Compound & Symmetry & Theory & Remark & Result \\
\hline
CsPbScCl₆ & P312 & HSE06 & - & calculated lowest direct bandgap 5.01 eV; calculated fundamental gap including spin–orbit effects 4.53 eV; calculated direct band gap with SOC 4.53 eV \\
VP₄O₁₂ & C2/c & HSE06 & - & calculated lowest direct bandgap 3.19 eV \\
C10H22Cl4N2Pt & P21/c & r²SCAN+rVV10 & - & calculated lowest direct bandgap 2.66 eV; calculated fundamental gap including spin–orbit effects 2.45 eV \\
NH₄ZrF₅·H₂O & P2₁/c & HSE06 & - & calculated lowest direct bandgap 8.09 eV; calculated fundamental gap including spin–orbit effects 8.09 eV \\
PbBrCl & Pnma & HSE06 & - & calculated lowest direct bandgap 4.55 eV \\
KZnBP₂O₈ & C2/c & HSE06 & - & calculated lowest direct bandgap 6.87 eV; calculated fundamental gap including spin–orbit effects 6.85 eV \\
Li₃PmSc₂S₆ & C2/m & HSE06 & 4f levels left out & calculated lowest direct bandgap 3.12 eV \\
Cs2KEuF6 & P-1 & r2SCAN & - & calculated lowest direct bandgap 1.00 eV \\
Na₃CuO₃ & P4₂/mnm & HSE06 & - & calculated lowest direct bandgap 2.78 eV; calculated fundamental gap including spin–orbit effects 2.78 eV \\
C₆H₈N₁₀S₂Zn & P1̄ & HSE06 & - & calculated lowest direct bandgap 4.47 eV; calculated fundamental gap including spin–orbit effects 4.46 eV \\
AuSb₂O₆ & P4₂/mnm & HSE06 & - & calculated lowest direct bandgap 0.18 eV \\
AcInO₃ & Pnma & HSE06 & - & calculated lowest direct bandgap 3.92 eV; calculated fundamental gap including spin–orbit effects 3.92 eV; calculated direct band gap with SOC 3.92 eV \\